Calculated properties

Within HSE06, delafossite AgScO₂ is found to have a volume of the conventional unit cell (hexagonal axes) of 166.2 Å³ and a number of atoms in the cell of 12. Within r2SCAN, trigonal V₃W₅Cu₂ (P-3) is found to have a conventional cell volume of 1147 Å³ and a number of atoms in the cell of 80. Al5AsP3Sb (Cm) was studied in PBEsol, where its volume of the conventional unit cell equals 449.5 Å³ and its number of formula units Z equals 2. Within r2SCAN, Cu2GaAlO4 (P-3m1) is found to have a conventional cell volume of 83.49 Å³ and a number of atoms in the cell of 8. orthorhombic SnSiC₂ (Pmm2) was studied in PBEsol, where its volume of the unit cell equals 58.85 Å³ and its number of formula units Z equals 1. Within optB86b-vdW, monoclinic SbTeSe₄ (P2/m) is found to have a unit cell volume (Z = 1) of 161.0 Å³. Within PBEsol, tetragonal Zr₂Pt₂GaBi (I-42d) is found to have a volume of the unit cell of 502.5 Å³ and a number of atoms in the cell of 24. Within PET-OMAD-S (machine-learned potential), HgCd3S2Se2 (R3m) is found to have a cell volume V (hexagonal axes) of 636.9 Å³ and a number of formula units Z of 3.